Computed values

We ran r2SCAN on Y3N (space group P-3m1) and found that its density is 4.85 g/cm^3, its ΔE vs. competing phases is 101 meV atom⁻¹, its E$_{coh}$ per atom is 5.17 eV/atom and its electronic DOS g(E$_{F}$) is 0.62 per eV per atom. We ran HSE06 on Cs$_{2}$CrH$_{4}$F$_{10}$ (space group P2$_{1}$/c, no. 14) and found that its calculated energy gap is 3.33 eV. We ran r²SCAN+rVV10 on LaAc2ThBi4 (space group P2/m) and found that its bismuth 6s density of states at the Fermi energy per eV per bismuth atom is 0.002 and its bismuth 6p density of states at the Fermi energy per eV per bismuth atom is 0.064. We ran r2SCAN on La$_{6}$ScGe$_{2}$S$_{14}$ (space group P3, no. 143) (remark: metallic, and in good metals electrons carry most of the heat) and found that its B/G is 2.07, its longitudinal wave velocity is 4.82 km/s, its transverse elastic wave velocity v$_{t}$ is 2.61 km/s, its average acoustic velocity is 2.92 km/s, its T$_{D}$ is 301 K and its lower limit of lattice thermal conductivity is 0.67 W/m-K. When Cs2ReI2Cl4 (space group I4/mmm) is calculated with r²SCAN+rVV10, the magnetic moment per atom is 0.00 Bohr magnetons per atom. When Mn$_{4}$SiGe$_{3}$ (space group R3, no. 146) is calculated with PBEsol+DMFT, the largest long-lived d-shell local moment in the paramagnetic state is 0.945 μ_B, the largest unscreened (instantaneous) d-shell local moment is 2.117 μ_B and the ratio of the quasiparticle effective mass to the band mass is 2.170. When FePO$_{4}$ (space group I$\bar{4}$, no. 82) is calculated with r²SCAN+U shifted to the HSE06 gap, the refractive index in the long-wavelength limit is 1.61, the optical permittivity ε$_{opt}$ is 2.59, the refractive index at 589 nm is 1.64, the optical anisotropy Δn in the long-wavelength limit is 0.002, the double refraction for 589 nm light is 0.002 and the V$_{d}$ is 23. When FePO4 (phase not stated) is measured, the refractive index is 1.77 (at 589 nm, greatest principal value). When tetragonal Sr₂HFBr₂ (space group P4̄m2) (on the lattice of Ba2HFBr2) is calculated with PBEsol, the electron effective mass m* is 0.49 m_0.